Simulation summary

[r2SCAN] tetragonal Ta₃Fe (P4/mmm): plasma frequency ωp = 5.08 eV, rms Fermi velocity ⟨v_F²⟩^(1/2) = 5.38 ×10⁵ m/s, product of electrical resistivity ρ and carrier mean free path λ = 10.8 ×10⁻¹⁶ Ω m², minimum unscreened plasma frequency = 3.22 eV, largest principal plasma frequency = 5.79 eV, ρ × λ (best axis) = 8.25 ×10⁻¹⁶ Ω m²
[r2SCAN] monoclinic Ba₂Mg₃Ag₂ (C2/m): plasma frequency ωp = 3.42 eV, rms Fermi velocity ⟨v_F²⟩^(1/2) = 4.53 ×10⁵ m/s, product of electrical resistivity ρ and carrier mean free path λ = 21.7 ×10⁻¹⁶ Ω m², minimum unscreened plasma frequency = 2.71 eV, largest principal plasma frequency = 4.24 eV, ρ × λ (best axis) = 15.6 ×10⁻¹⁶ Ω m²
[r2SCAN] rhombohedral Ba₂Au₁₇ (R3̄m): plasma frequency ωp = 3.50 eV, rms Fermi velocity ⟨v_F²⟩^(1/2) = 7.22 ×10⁵ m/s, product of electrical resistivity ρ and carrier mean free path λ = 31.1 ×10⁻¹⁶ Ω m², minimum unscreened plasma frequency = 2.93 eV, largest principal plasma frequency = 4.43 eV, ρ × λ (best axis) = 21.3 ×10⁻¹⁶ Ω m²
[r2SCAN] FeCo4Ni4 (I4/mmm): plasma frequency ωp = 6.23 eV, rms Fermi velocity ⟨v_F²⟩^(1/2) = 4.07 ×10⁵ m/s, product of electrical resistivity ρ and carrier mean free path λ = 7.98 ×10⁻¹⁶ Ω m², minimum unscreened plasma frequency = 5.98 eV, largest principal plasma frequency = 6.35 eV, ρ × λ (best axis) = 7.74 ×10⁻¹⁶ Ω m²
[r2SCAN] cubic Pd₄In₃Sn (Im3̄m): plasma frequency ωp = 6.41 eV, rms Fermi velocity ⟨v_F²⟩^(1/2) = 10.0 ×10⁵ m/s, product of electrical resistivity ρ and carrier mean free path λ = 12.3 ×10⁻¹⁶ Ω m²
[r2SCAN] V5WCr4 (P4/mmm): plasma frequency ωp = 5.15 eV, rms Fermi velocity ⟨v_F²⟩^(1/2) = 3.91 ×10⁵ m/s, product of electrical resistivity ρ and carrier mean free path λ = 7.81 ×10⁻¹⁶ Ω m², minimum unscreened plasma frequency = 3.04 eV, largest principal plasma frequency = 5.92 eV, ρ × λ (best axis) = 5.84 ×10⁻¹⁶ Ω m²
[r2SCAN+U+rVV10] monoclinic NaPb₂MnCl₈ (P2/m): plasma frequency ωp = 1.47 eV, rms Fermi velocity ⟨v_F²⟩^(1/2) = 3.44 ×10⁵ m/s, product of electrical resistivity ρ and carrier mean free path λ = 79.5 ×10⁻¹⁶ Ω m², minimum unscreened plasma frequency = 0.44 eV, largest principal plasma frequency = 2.17 eV, ρ × λ (best axis) = 38.1 ×10⁻¹⁶ Ω m²
[r2SCAN] tetragonal BaPd₄Ga₄ (I4/m): plasma frequency ωp = 4.13 eV, rms Fermi velocity ⟨v_F²⟩^(1/2) = 6.56 ×10⁵ m/s, product of electrical resistivity ρ and carrier mean free path λ = 20.2 ×10⁻¹⁶ Ω m², minimum unscreened plasma frequency = 4.02 eV, largest principal plasma frequency = 4.33 eV, ρ × λ (best axis) = 18.2 ×10⁻¹⁶ Ω m²
[r2SCAN] triclinic NiCu₉Au₂ (P1̄): plasma frequency ωp = 6.44 eV, rms Fermi velocity ⟨v_F²⟩^(1/2) = 8.50 ×10⁵ m/s, product of electrical resistivity ρ and carrier mean free path λ = 10.5 ×10⁻¹⁶ Ω m², minimum unscreened plasma frequency = 6.11 eV, largest principal plasma frequency = 6.89 eV, ρ × λ (best axis) = 9.25 ×10⁻¹⁶ Ω m²
[r2SCAN] orthorhombic Nb₁₂AuAl₃ (Pmmm): plasma frequency ωp = 2.91 eV, rms Fermi velocity ⟨v_F²⟩^(1/2) = 2.00 ×10⁵ m/s, product of electrical resistivity ρ and carrier mean free path λ = 13.0 ×10⁻¹⁶ Ω m², minimum unscreened plasma frequency = 2.64 eV, largest principal plasma frequency = 3.10 eV, ρ × λ (best axis) = 11.9 ×10⁻¹⁶ Ω m²
[r2SCAN+U] monoclinic KNiTc₂O₈ (C2/m): plasma frequency ωp = 0.56 eV, rms Fermi velocity ⟨v_F²⟩^(1/2) = 0.97 ×10⁵ m/s, product of electrical resistivity ρ and carrier mean free path λ = 161 ×10⁻¹⁶ Ω m², minimum unscreened plasma frequency = 0.24 eV, largest principal plasma frequency = 0.82 eV, ρ × λ (best axis) = 83.1 ×10⁻¹⁶ Ω m²
[r2SCAN] orthorhombic Sc₂PtAu (Pmc2₁): plasma frequency ωp = 3.39 eV, rms Fermi velocity ⟨v_F²⟩^(1/2) = 3.68 ×10⁵ m/s, product of electrical resistivity ρ and carrier mean free path λ = 16.5 ×10⁻¹⁶ Ω m², minimum unscreened plasma frequency = 2.80 eV, largest principal plasma frequency = 3.97 eV, ρ × λ (best axis) = 12.2 ×10⁻¹⁶ Ω m²
[r2SCAN] W2As3 (C2/m): plasma frequency ωp = 2.38 eV, rms Fermi velocity ⟨v_F²⟩^(1/2) = 3.33 ×10⁵ m/s, product of electrical resistivity ρ and carrier mean free path λ = 30.6 ×10⁻¹⁶ Ω m², minimum unscreened plasma frequency = 2.09 eV, largest principal plasma frequency = 2.66 eV, ρ × λ (best axis) = 25.2 ×10⁻¹⁶ Ω m²
[r2SCAN] monoclinic Sr₄PdAu₂ (Cm): plasma frequency ωp = 2.46 eV, rms Fermi velocity ⟨v_F²⟩^(1/2) = 3.66 ×10⁵ m/s, product of electrical resistivity ρ and carrier mean free path λ = 31.9 ×10⁻¹⁶ Ω m², minimum unscreened plasma frequency = 2.34 eV, largest principal plasma frequency = 2.59 eV, ρ × λ (best axis) = 30.1 ×10⁻¹⁶ Ω m²
[r2SCAN] orthorhombic Ca₄Al₅Si₆ (Cmc2₁): plasma frequency ωp = 2.61 eV, rms Fermi velocity ⟨v_F²⟩^(1/2) = 5.17 ×10⁵ m/s, product of electrical resistivity ρ and carrier mean free path λ = 43.9 ×10⁻¹⁶ Ω m², minimum unscreened plasma frequency = 1.45 eV, largest principal plasma frequency = 3.98 eV, ρ × λ (best axis) = 22.6 ×10⁻¹⁶ Ω m²
[r2SCAN] Pd3Ge (Pnma): plasma frequency ωp = 2.46 eV, rms Fermi velocity ⟨v_F²⟩^(1/2) = 4.40 ×10⁵ m/s, product of electrical resistivity ρ and carrier mean free path λ = 37.8 ×10⁻¹⁶ Ω m², minimum unscreened plasma frequency = 2.35 eV, largest principal plasma frequency = 2.54 eV, ρ × λ (best axis) = 35.5 ×10⁻¹⁶ Ω m²
[r2SCAN] tetragonal La₂ZnAl (P4/mmm): plasma frequency ωp = 3.50 eV, rms Fermi velocity ⟨v_F²⟩^(1/2) = 3.59 ×10⁵ m/s, product of electrical resistivity ρ and carrier mean free path λ = 17.0 ×10⁻¹⁶ Ω m², minimum unscreened plasma frequency = 3.30 eV, largest principal plasma frequency = 3.87 eV, ρ × λ (best axis) = 16.8 ×10⁻¹⁶ Ω m²
[r2SCAN] tetragonal SrAu₂GaSn (I4̄m2): plasma frequency ωp = 5.86 eV, rms Fermi velocity ⟨v_F²⟩^(1/2) = 8.84 ×10⁵ m/s, product of electrical resistivity ρ and carrier mean free path λ = 13.1 ×10⁻¹⁶ Ω m², minimum unscreened plasma frequency = 4.72 eV, largest principal plasma frequency = 6.35 eV, ρ × λ (best axis) = 10.9 ×10⁻¹⁶ Ω m²
[r2SCAN] orthorhombic YCoGa₂ (Pnma): plasma frequency ωp = 2.54 eV, rms Fermi velocity ⟨v_F²⟩^(1/2) = 2.88 ×10⁵ m/s, product of electrical resistivity ρ and carrier mean free path λ = 23.0 ×10⁻¹⁶ Ω m², minimum unscreened plasma frequency = 1.53 eV, largest principal plasma frequency = 3.38 eV, ρ × λ (best axis) = 13.0 ×10⁻¹⁶ Ω m²
[r2SCAN] monoclinic MnPd₃In (C2/c): plasma frequency ωp = 4.28 eV, rms Fermi velocity ⟨v_F²⟩^(1/2) = 5.74 ×10⁵ m/s, product of electrical resistivity ρ and carrier mean free path λ = 16.4 ×10⁻¹⁶ Ω m², minimum unscreened plasma frequency = 3.72 eV, largest principal plasma frequency = 4.57 eV, ρ × λ (best axis) = 14.5 ×10⁻¹⁶ Ω m²
[r2SCAN] tetragonal PdPt₄Ag₄ (I4/mmm): plasma frequency ωp = 5.66 eV, rms Fermi velocity ⟨v_F²⟩^(1/2) = 5.96 ×10⁵ m/s, product of electrical resistivity ρ and carrier mean free path λ = 9.83 ×10⁻¹⁶ Ω m², minimum unscreened plasma frequency = 5.46 eV, largest principal plasma frequency = 6.02 eV, ρ × λ (best axis) = 8.20 ×10⁻¹⁶ Ω m²
[r2SCAN] Hf3TiIn (Cmcm): plasma frequency ωp = 2.65 eV, rms Fermi velocity ⟨v_F²⟩^(1/2) = 2.55 ×10⁵ m/s, product of electrical resistivity ρ and carrier mean free path λ = 19.7 ×10⁻¹⁶ Ω m², minimum unscreened plasma frequency = 1.96 eV, largest principal plasma frequency = 3.09 eV, ρ × λ (best axis) = 15.1 ×10⁻¹⁶ Ω m²
[r2SCAN] orthorhombic Ba₃In₃Al₂ (Cmcm): plasma frequency ωp = 2.07 eV, rms Fermi velocity ⟨v_F²⟩^(1/2) = 3.60 ×10⁵ m/s, product of electrical resistivity ρ and carrier mean free path λ = 44.2 ×10⁻¹⁶ Ω m², minimum unscreened plasma frequency = 1.64 eV, largest principal plasma frequency = 2.65 eV, ρ × λ (best axis) = 26.3 ×10⁻¹⁶ Ω m²
[r2SCAN] YSc2Ga (Cmcm): plasma frequency ωp = 2.86 eV, rms Fermi velocity ⟨v_F²⟩^(1/2) = 3.18 ×10⁵ m/s, product of electrical resistivity ρ and carrier mean free path λ = 20.8 ×10⁻¹⁶ Ω m², minimum unscreened plasma frequency = 1.47 eV, largest principal plasma frequency = 4.11 eV, ρ × λ (best axis) = 10.9 ×10⁻¹⁶ Ω m²